{"compound": "RhAsTe", "space_group": "P213, No. 198", "method": "hybrid DFT (HSE06)", "electronic permittivity": 19.4, "refractive index": 4.41, "birefringence": 0.000, "reflectance below the gap": 0.397, "electronic polarisability [Å³ per formula unit]": 12.3}
{"compound": "Zn2GeSiN4", "space_group": "I-42m, No. 121", "method": "DFT (r2SCAN)", "electronic permittivity": 5.22, "ionic permittivity": 4.26, "refractive index": 2.29, "birefringence": 0.001, "reflectance below the gap": 0.153, "electronic polarisability [Å³ per formula unit]": 12.0}
{"compound": "KAl2(PO4)2(OH)·4H2O", "space_group": "Pba2", "method": "hybrid DFT (HSE06)", "electronic permittivity": 2.38, "refractive index": 1.54, "birefringence": 0.010, "reflectance below the gap": 0.046, "electronic polarisability [Å³ per formula unit]": 18.6, "measured": "refractive index 1.538 (minyulite, at 589 nm, greatest principal value)"}
{"compound": "inverse perovskite lithium barium fluoride", "method": "DFT (r2SCAN)", "electronic permittivity": 2.50, "ionic permittivity": 10.5, "refractive index": 1.58, "birefringence": 0.000, "reflectance below the gap": 0.051, "electronic polarisability [Å³ per formula unit]": 5.03, "measured": "refractive index 1.5 (at 589 nm)"}
{"compound": "silver metaborate (AgBO2)", "space_group": "C2/c, No. 15", "method": "hybrid DFT (HSE06)", "electronic permittivity": 3.31, "refractive index": 1.82, "birefringence": 0.071, "reflectance below the gap": 0.085, "electronic polarisability [Å³ per formula unit]": 4.97}
{"compound": "InAlTe3", "space_group": "Cc, No. 9", "method": "hybrid DFT (HSE06)", "electronic permittivity": 7.87, "refractive index": 2.81, "birefringence": 0.111, "reflectance below the gap": 0.225, "electronic polarisability [Å³ per formula unit]": 28.2}
{"compound": "Y6MgSi2S14", "space_group": "P3, No. 143", "method": "hybrid DFT (HSE06)", "electronic permittivity": 6.14, "refractive index": 2.48, "birefringence": 0.017, "reflectance below the gap": 0.180, "electronic polarisability [Å³ per formula unit]": 72.2}
{"compound": "NaCoH2BP2O9", "space_group": "P21/c", "method": "r2SCAN+U and HSE06", "electronic permittivity": 2.48, "ionic permittivity": 3.03, "refractive index": 1.57, "birefringence": 0.027, "reflectance below the gap": 0.050, "electronic polarisability [Å³ per formula unit]": 13.4}
{"compound": "K2AgP", "space_group": "Cmcm, No. 63", "method": "hybrid DFT (HSE06)", "electronic permittivity": 5.65, "refractive index": 2.38, "birefringence": 0.509, "reflectance below the gap": 0.166, "electronic polarisability [Å³ per formula unit]": 15.9}
{"compound": "BaSn(PO4)2", "space_group": "P-3, No. 147", "method": "hybrid DFT (HSE06)", "electronic permittivity": 2.79, "refractive index": 1.67, "birefringence": 0.017, "reflectance below the gap": 0.063, "electronic polarisability [Å³ per formula unit]": 14.6}
{"compound": "TlGdTe2", "space_group": "R-3m, No. 166", "method": "hybrid DFT (HSE06)", "electronic permittivity": 8.67, "refractive index": 2.94, "birefringence": 0.074, "reflectance below the gap": 0.243, "electronic polarisability [Å³ per formula unit]": 23.8}
{"compound": "double perovskite NaNd2IrO6", "method": "hybrid DFT (HSE06)", "electronic permittivity": 4.80, "refractive index": 2.19, "birefringence": 0.135, "reflectance below the gap": 0.139, "electronic polarisability [Å³ per formula unit]": 17.3}
{"compound": "CuAu3Te2", "space_group": "R-3m", "method": "r2SCAN and r2SCAN+rVV10", "remark": "has imaginary modes", "electronic permittivity": 11.6, "refractive index": 3.40, "birefringence": 0.126, "reflectance below the gap": 0.298, "electronic polarisability [Å³ per formula unit]": 29.9, "highest polar longitudinal frequency [cm-1]": 213}
{"compound": "PbB2O3F2", "space_group": "P31m, No. 157", "method": "hybrid DFT (HSE06)", "electronic permittivity": 3.14, "refractive index": 1.77, "birefringence": 0.005, "reflectance below the gap": 0.078, "electronic polarisability [Å³ per formula unit]": 8.33}
{"compound": "potassium tetrachloropalladate(II) (K2PdCl4)", "space_group": "P4/mmm, No. 123", "method": "hybrid DFT (HSE06)", "electronic permittivity": 2.66, "refractive index": 1.63, "birefringence": 0.153, "reflectance below the gap": 0.057, "electronic polarisability [Å³ per formula unit]": 16.7, "measured": "refractive index 1.523 (at 589 nm, along c)"}
{"compound": "NaCl-type potassium bromide", "system": "geometry optimized at the r²SCAN+rVV10 level", "method": "r2SCAN+rVV10 with independent particles and G0W0's gap", "electronic permittivity": 2.36, "measured": "electronic permittivity 2.33 (NaCl structure, square of refractive index)"}